* film of tetragonal ZnSnSb₂(110) on tetragonal InGaSb₂(112) [zincblende (110)], coincidence cell 2: HSE06 hybrid DFT (remark: not checked against measurements) valence-band edge of ZnSnSb₂ above that of InGaSb₂ -0.02 eV, conduction-band edge of ZnSnSb₂ above that of InGaSb₂ 0.23 eV
* SrSeO₃ (P2₁/m, #11): r2SCAN meta-GGA elastic modulus c44 16.5 GPa, elastic modulus c55 30.9 GPa, elastic modulus c66 39.9 GPa, elastic modulus c15 8.8 GPa, elastic modulus c25 6.8 GPa, elastic modulus c35 16.5 GPa
* Pu₂Ni₂Sn(100) slab (P4/mbm, #127), d_slab = 3.5 Å: LDA+SOC (remark: not the ground state) DOS within ~0.2 eV of EF 3.138 states/eV per atom, largest local spin magnetic moment μ_spin 4.781 μ_B, magnitude of the largest atomic orbital magnetic moment 2.909 μ_B
* CaTl₂Bi₂ (P6₃/mmc, #194): r2SCAN meta-GGA elastic stiffness coefficient c33 45.04 GPa, elastic stiffness coefficient c44 9.66 GPa, Hill-averaged Poisson ratio 0.324, polycrystalline longitudinal sound velocity 2.374 km/s, speed of sound (shear waves, polycrystal) 1.212 km/s, elastic Debye temperature θD 121.8 K
* NbAu₄ (I4/m, #87): r2SCAN meta-GGA (remark: without LO-TO splitting) highest optical phonon frequency at Γ 158 cm^-1
* Ag₂CuAsO₄ (P1, #1), valence-band holes: HSE06+SOC highest power factor normalised by the relaxation time at 300 K 11 ×10¹⁰ W/(m K² s), highest power factor normalised by the relaxation time at 600 K 22 ×10¹⁰ W/(m K² s), highest power factor normalised by the relaxation time at 900 K 26 ×10¹⁰ W/(m K² s)
* Y₈SnBi₅ (I4̄, #82): r2SCAN+rVV10 ⟨q_Bader⟩(Y) 1.46 e, ⟨q_Bader⟩(Sn) -2.20 e, ⟨q_Bader⟩(Bi) -1.89 e
* C₁₁H₂₁NO₇ (P2₁, #4): r2SCAN+rVV10 mean atomic volume 8.1 Å³/atom
* Sc₂Rh₅SiB₂ (P4/mbm, #127): r2SCAN meta-GGA electron-phonon resistivity at 300 K 27.0 μΩ·cm
* Cr₂Rh₆Ir (C2/m, #12): r2SCAN meta-GGA formation energy -0.10 eV/atom
* SrAuZn₂Ga (I4mm, #107): r2SCAN meta-GGA mean atomic volume 20.7 Å³/atom
* Mg3N2 (Ia-3), Fe substituting for Mg, 1 in 24: HSE06 hybrid DFT unit-cell edge length a 9.912 Å, mean dopant-site bond length (CN = 4) 2.153 Å, relative change in volume per atom -0.202 %
* ordered Ba₀.₂Sr₀.₈O(010) slab (C2/m, #12), top layer BaSr₄O₅, then BaSr₄O₅, from the bulk band edges: HSE06 hybrid DFT CBM depth below vacuum -0.08 eV
* ordered Cd₀.₂₅Zn₀.₇₅S₀.₅Se₀.₅ (Cmm2, #35): B3PW91 theoretical direct band gap 2.628 eV
* NiPt₃ (Pmm2, #25): r2SCAN meta-GGA Ni-site μ_spin magnitude (incl. SOC) 1.09 μ_B, net spin magnetic moment including spin–orbit interaction 1.65 μB per formula unit
* WCr10 (C2/m): r2SCAN meta-GGA minimum distance from W to its nearest neighbors 2.526 Å, maximum first-shell W–neighbour separation r_max 2.915 Å
* La₂Cu₃Sn₆ (Cmcm, #63): r2SCAN meta-GGA mean atomic volume 23.8 Å³/atom
* C₁₆H₁₆O₅S (P1̄, #2): r2SCAN+rVV10 distance between the nearest carbon and hydrogen atoms 1.08 Å, distance between the nearest carbon and oxygen atoms 1.22 Å, dNN(C–C) 1.38 Å, distance between the nearest oxygen and sulfur atoms 1.43 Å
* film of tetragonal BaAu₂O₄(100) on hexagonal ZnO(101̄0): r2SCAN+rVV10 with HSE06 band edges valence-band edge of BaAu₂O₄ above that of ZnO -0.0111 eV, conduction-band edge of BaAu₂O₄ above that of ZnO 0.472 eV
* glassy O₀.₆₆₆₇Ti₀.₃₃₃₃, Br_{O} center: HSE06 hybrid DFT (remark: this method missed its lab check; a learned potential made the glass) 1σ site-to-site variation in the vertical trap level above EV, charge state change 0 to +1 0.13 eV
* MnSnSb₂O₈ (Cmmm, #65): r2SCAN meta-GGA Mn-site μ_spin magnitude (incl. SOC) 4.06 μ_B
* TiPdPt6 (P4/mmm): r2SCAN meta-GGA free-carrier plasma energy without interband screening 5.42 eV, smallest eigenvalue of the unscreened plasma frequency tensor 5.12 eV, −ε1/ε2 at 633 nm 0.32, solar absorptance of an opaque sample 30 %, visible transmittance T_vis at a film thickness of 10 nm 10 %, spectral width of the hyperbolic regime 0.00 eV
* C₁₄H₁₄Cl₂N₄Pb (P2/c, #13): HSE06 hybrid DFT theoretical minimum direct energy gap 2.90 eV, bandgap calculated with spin–orbit coupling (SOC) 2.82 eV, theoretical minimum vertical band gap in the presence of SOC 2.87 eV
* CdSiAsP (Cc), (20-1) surface: r2SCAN+rVV10 E_vac − E_VBM (semilocal DFT) 5.33 eV, surface EA (semi-local DFT) 3.94 eV